Within r²SCAN + spin-orbit coupling, alpha-TaO(PO4) is found to have a SOC-induced valence-band spin splitting of 0.00 meV, a valence-band spin-splitting coefficient α of 0.00 eV Å, a CB spin splitting of 0.00 meV and a conduction band spin splitting parameter αc of 0.00 eV Å. cubic EuHg in Pm-3m was studied in r2SCAN meta-GGA, where its ⟨V_Bader⟩(Eu) equals 22.2 Å3 and its ⟨V_Bader⟩(Hg) equals 35.2 Å3. tetragonal Sc2ZrIn in P4/mmm was studied in r2SCAN meta-GGA, where its modulus of rigidity (G) equals 46.3 GPa, its modulus of elasticity in tension equals 115 GPa, its Poisson's ratio equals 0.24, its calculated density equals 5.34 g/cm³, its bulk modulus B equals 74.6 GPa and its universal elastic anisotropy (AU) equals 1.0. BiSc2NbO8 in Cmmm was studied in HSE06 hybrid DFT, where its calculated minimum direct energy gap equals 1.86 eV, its calculated Eg^SOC equals 1.90 eV and its calculated lowest direct energy gap with spin–orbit effects equals 1.90 eV. orthorhombic HoCoSn in Pnma was studied in r2SCAN meta-GGA, where its holmium 5d density of states at the Fermi energy per eV per holmium atom equals 0.54, its cobalt 3d density of states at the Fermi energy per eV per cobalt atom equals 0.72, its tin 5s density of states at the Fermi energy per eV per tin atom equals 0.010 and its tin 5p density of states at the Fermi energy per eV per tin atom equals 0.19. trigonal CrTeS in P3m1 was studied in r²SCAN+rVV10, where its optical reflectivity R at 450 nm equals 38 %, its optical reflectivity R at 550 nm equals 40 %, its optical reflectivity R at 633 nm equals 41 % and its optical reflectivity R at 650 nm equals 40 %. Within HSE06 hybrid DFT, the (110) facet of monoclinic YAg3P2S8 in C2/c (AgS-terminated, with Ag and S beneath, from the bulk band edges) is found to have a valence band maximum below the vacuum level of 5.8 eV. tetragonal LaCoRhSn2 in P4/nmm was studied in r2SCAN meta-GGA, where its slope of ln(magnetic moment) vs. ln(volume) equals 2.41 and its bulk modulus B equals 95.6 GPa. Within PET-MAD-S 1.6 (machine-learned potential), YSc2InN in P4/mmm (remark: without LO-TO splitting) is found to have a highest phonon wavenumber at q = 0 (without LO–TO splitting) of 431 cm-1. Mg2Rh2Ge3 in C2/m was studied in r2SCAN meta-GGA, where its worst-axis resistivity scaling figure of merit ρ0 × λ equals 21.1 ×10⁻¹⁶ Ω m². Within r2SCAN meta-GGA, BaLaMgTaO6 in F-43m is found to have an electron effective mass of 11.00 mₑ. Within r2SCAN meta-GGA, orthorhombic KPtGe2 in Cmcm is found to have a magnitude of the Ge quadrupole coupling constant of 14.2 MHz and a highest nuclear quadrupole resonance frequency of germanium of 2.20 MHz. Within r2SCAN meta-GGA, Sr5Zr3F22 in P21212 (remark: signs depend on the cell's orientation) is found to have an optical-phonon contribution to the Pockels tensor element r52 of -0.41 pm/V, an optical-phonon contribution to the Pockels tensor element r63 of 0.36 pm/V and an optical-phonon contribution to the Pockels tensor element r41 of -0.17 pm/V. monoclinic Ag2HgSnTe3S in Cm was studied in HSE06 + spin-orbit coupling, where its intrinsic thermopower along the most conductive direction at 300 K equals -135 μV K⁻¹, its intrinsic thermopower along the most conductive direction at 600 K equals -123 μV K⁻¹, its intrinsic thermopower along the most conductive direction at 900 K equals -80 μV K⁻¹, its S (undoped, second-best conducting axis, 300 K) equals -569 μV K⁻¹, its S (undoped, second-best conducting axis, 600 K) equals -332 μV K⁻¹ and its S (undoped, second-best conducting axis, 900 K) equals -249 μV K⁻¹. Mg3MnScN4 in P21/m was studied in HSE06 hybrid DFT, where its E_form equals -0.9 eV per atom. tetragonal V6MoFe in P4/mmm ((001) biaxial strain, ε = +2.4%) was studied in DFT (PBEsol), where its cell volume per atom equals 13 Å^3/atom. C22H14Cl2O in Pc was studied in r²SCAN+rVV10, where its energy above the convex hull equals 233 meV per atom, its atomization energy per atom equals 5.33 eV per atom and its calculated density equals 1.48 g/cm³. tetragonal HfZn2In in P4/mmm was studied in r2SCAN meta-GGA, where its worst-axis resistivity scaling figure of merit ρ0 × λ equals 17.1 ×10⁻¹⁶ Ω m². Within r²SCAN+rVV10 shifted to the HSE06 gap, monoclinic C6H16CdN2O11 in C2/c is found to have a long-wavelength refractive index of 1.60, an ε∞ of 2.56, a RI at 589 nm of 1.62, a long-wavelength refractive-index anisotropy of 0.050, a Δn at 589 nm of 0.049 and an Abbe coefficient of 51. Within r2SCAN meta-GGA, Ni2Cu3Ga8 in Cmmm is found to have a mean energy for a set of vacant lattice sites of 0.19 eV. gunningite (ZnSO4·H2O) was studied in r2SCAN meta-GGA, where its electron effective mass equals 0.51 mₑ. Within r2SCAN meta-GGA, ZrMnGa5 in P4/mmm is found to have a plasma energy of 3.26 eV, an RMS Fermi velocity of 5.00 ×10⁵ m/s, an interconnect figure of merit ρλ of 25.5 ×10⁻¹⁶ Ω m², a minimum unscreened plasma frequency of 2.87 eV, a largest intraband plasma frequency of 3.91 eV and a ρ × λ (best axis) of 18.1 ×10⁻¹⁶ Ω m². orthorhombic Ca3GaAlGe2 in Imm2 was studied in r2SCAN meta-GGA, where its interband ε2 at 3 eV equals 15 and its interband ε2 at 5 eV equals 6.4. monoclinic SrSeS2 in C2/c was studied in r²SCAN+rVV10 shifted to the HSE06 gap, where its calculated blueshift of the absorption onset from the bandgap equals 0.13 eV, its lowest photon energy with direct absorption coefficient α_dir ≥ 10 μm⁻¹ equals 2.30 eV, its α_direct at λ = 589 nm equals 6.8 per μm and its photovoltaic efficiency limit of a 0.5 μm film from direct optical transitions equals 25.3 %. Within DFT (PBEsol), InB3N4 in Amm2 (-0.75% biaxial strain in the (010) plane) (remark: doubtful: two programs disagree under PBEsol) is found to have an electron effective mass of 0.38 mₑ. orthorhombic BaGa2Se4 in Cccm was studied in r²SCAN+rVV10, where its rms displacement u_rms of Se along [100] at T = 298 K equals 0.107 angstrom, its rms displacement of Se along the b axis at 298 K equals 0.116 angstrom and its root-mean-square displacement of selenium along the c axis at 298 K equals 0.116 angstrom. monoclinic Rb3CmAt6 in C2 was studied in r²SCAN+rVV10, where its calculated E_gap equals 2.6 eV. monoclinic Ba6OSe3S2 in C2/m was studied in r²SCAN+rVV10, where its energy above the convex hull equals 81 meV per atom, its atomization energy per atom equals 4.94 eV per atom and its calculated density equals 4.90 g/cm³. Within r2SCAN meta-GGA, trigonal NaLiMgO2 in P3m1 is found to have an O 2p orbital occupancy per atom of 5.5 and an occupied O 2p band centre relative to the VBM of -1.46 eV. Within r²SCAN + spin-orbit coupling, monoclinic C4H3KN2O4 in C2/c is found to have a SOC-induced valence-band spin splitting of 0.00 meV, a valence-band spin-splitting coefficient α of 0.00 eV Å, a CB spin splitting of 0.00 meV and a conduction band spin splitting parameter αc of 0.00 eV Å. As measured, Ar (solid, Fm-3m) at ambient pressure has an electron mass of 0.45 m_e (from Wannier series of CH3I impurity, impurity exciton spectra). Within DFT-LDA, fcc Ar in Fm-3m (under an applied pressure of 4 GPa) is found to have an electron effective mass of 0.45 mₑ. Within r2SCAN meta-GGA, the (101) facet of tetragonal Nd4Cu3Sb8 in P-42m is found to have a surface energy σ of 0.8 J/m2.